DFT-r2SCAN gives GaZr3N2 in P63/mmc a shear modulus μ of 114 GPa and a tensile modulus of 282 GPa. DFT-r2SCAN predicts that LaCuSn in P63/mmc has a shear modulus μ of 43.3 GPa, a tensile modulus of 108 GPa, a Poisson's ratio ν of 0.25, a calculated density of 7.06 g/cc, a bulk modulus under hydrostatic loading of 68.5 GPa and a universal anisotropy of 0.27. DFT-r2SCAN predicts that Ni9Mg2Y in #166 has a shear modulus μ of 72.0 GPa, a tensile modulus of 186 GPa, a Poisson's ratio ν of 0.29, a calculated density of 7.08 g/cc, a bulk modulus under hydrostatic loading of 148 GPa and a universal anisotropy of 0.20. DFT-r2SCAN gives Mn3Te4 in #65 a shear modulus μ of 24 GPa and a tensile modulus of 61 GPa. DFT-r2SCAN predicts that Al2CaAs2O7 in #155 has a shear modulus μ of 29.7 GPa, a tensile modulus of 78.9 GPa, a Poisson's ratio ν of 0.33, a calculated density of 3.41 g/cc, a bulk modulus under hydrostatic loading of 73.5 GPa and a universal anisotropy of 1.7. DFT-r2SCAN gives ZrY3 in #187 a shear modulus μ of 32.0 GPa, a tensile modulus of 79.1 GPa, a Poisson's ratio ν of 0.24, a calculated density of 4.86 g/cc, a bulk modulus under hydrostatic loading of 49.7 GPa and a universal anisotropy of 0.05. r²SCAN+rVV10 gives C4H4O5N in #2 a shear modulus μ of 10.6 GPa, a tensile modulus of 27.5 GPa, a Poisson's ratio ν of 0.30, a calculated density of 1.90 g/cc, a bulk modulus under hydrostatic loading of 18.4 GPa and a universal anisotropy of 16. DFT-r2SCAN gives Ni5CrSb in #123 a shear modulus μ of 68.9 GPa, a tensile modulus of 182 GPa, a Poisson's ratio ν of 0.32, a calculated density of 8.59 g/cc, a bulk modulus under hydrostatic loading of 167 GPa and a universal anisotropy of 1.1.